Simulation summary

Pd<sub>2</sub>SeS<sub>3</sub> in Pc / rVV10 / unit cell volume 247.6 Å³ / number of formula units Z 2
Ba<sub>3</sub>ZrHf<sub>2</sub>O<sub>9</sub> in P4/mmm / MACE-MPA-0 (machine-learned potential) / unit cell volume 225.8 Å³ / number of formula units Z 1 / volume per atom 15.06 Å³
La<sub>4</sub>FeO<sub>8</sub> in Cmmm / r²SCAN+U / unit cell volume (26 atoms) 365.0 Å³
α-PbO in P4/nmm / rVV10 / unit cell volume 83.11 Å³ / number of formula units Z 2
Sc2RuAg2 in I4/mmm / r2SCAN / unit cell volume (Z = 2) 177.2 Å³ / volume per atom 17.72 Å³
NiAs-type MgTe in P6<sub>3</sub>/mmc / LDA / unit cell volume (4 atoms) 103.6 Å³
Y<sub>2</sub>NBi in P4/nmm / TM / unit cell volume (Z = 2) 183.6 Å³
Ir<sub>4</sub>Si<sub>3</sub>Sb in P2<sub>1</sub>/c / r2SCAN / unit cell volume (32 atoms) 492.5 Å³ / volume per atom 15.39 Å³
orthorhombic InS / PBEsol / unit cell volume 183.5 Å³ / number of formula units Z 4
Li<sub>2</sub>CuTeS<sub>3</sub>I in Cm / PBE / unit cell volume (16 atoms) 387.8 Å³
Ni2GeS4 in Fd-3m / LDA / unit cell volume (Z = 8) 888.4 Å³
TaVO<sub>5</sub> in P2/m / PET-MAD-S 1.6 (machine-learned potential) (remark: doubtful: it relaxed to a cell whose proportions differ from the given one's by over 8%) / unit cell volume 218.4 Å³ / number of formula units Z 2 / volume per atom 15.60 Å³
Na<sub>2</sub>O in Fm-3m / r2SCAN / unit cell volume 165.5 Å³ / number of atoms in the cell 12
HfPbGeSiO<sub>8</sub> in P-1 / PET-MAD-S 1.6 (machine-learned potential) / unit cell volume 130.0 Å³ / number of atoms in the cell 12
CsW2N6 in Fd-3m / PBE / unit cell volume 1236 Å³ / number of atoms in the cell 72
NbRe<sub>3</sub> in Cmmm / SevenNet-l3i5 (machine-learned potential) / unit cell volume (8 atoms) 125.2 Å³
Pb3Ge3Si2 in R3m / PET-OMat-S (machine-learned potential) / unit cell volume (hexagonal axes) 677.3 Å³ / number of formula units Z 3
LiIrBi in P4/nmm / r²SCAN+rVV10 / unit cell volume 113.4 Å³ / number of atoms in the cell 6
Y<sub>2</sub>ScAlO<sub>6</sub> in P-6m2 / PBE / unit cell volume (Z = 1) 128.6 Å³
TeO2 in Ia-3 / r2SCAN / unit cell volume (Z = 32) 1537 Å³
Li6MnS4 in P42/nmc / r2SCAN / unit cell volume (Z = 2) 371.6 Å³
Cu2Sb-type MnAlGe in P4/nmm / PBEsol / unit cell volume (6 atoms) 86.81 Å³
Sr<sub>6</sub>Si<sub>2</sub>O in P2<sub>1</sub>/c / r2SCAN / unit cell volume 566.5 Å³ / number of atoms in the cell 18
ScAg<sub>2</sub>Si<sub>2</sub> in I4/mmm / r2SCAN / unit cell volume 174.1 Å³ / number of formula units Z 2
Ta<sub>4</sub>NiGe in P4/mcc / r2SCAN / unit cell volume (12 atoms) 193.7 Å³ / volume per atom 16.14 Å³
NaBiSe<sub>2</sub> in Imma / PET-OMat-S (machine-learned potential) / unit cell volume (Z = 8) 863.0 Å³
manganotantalite (MnTa<sub>2</sub>O<sub>6</sub>) / r²SCAN+U / unit cell volume 425.9 Å³ / number of formula units Z 4
wurtzite BeSe / revPBE / unit cell volume (Z = 2) 70.85 Å³
Co3Pd in Pm-3m / rSCAN / unit cell volume 47.81 Å³ / number of formula units Z 1
TaNi<sub>5</sub> in C2/m / MACE-MPA-0 (machine-learned potential) / unit cell volume (12 atoms) 143.4 Å³
Ti<sub>2</sub>GaB<sub>6</sub> in R-3m / PET-OMat-S (machine-learned potential) / unit cell volume (hexagonal axes, Z = 3) 238.3 Å³
KCuC<sub>2</sub> in P4<sub>2</sub>/mmc / LDA (remark: doubtful: it relaxed to a cell whose proportions differ from the given one's by over 8%) / unit cell volume (8 atoms) 162.9 Å³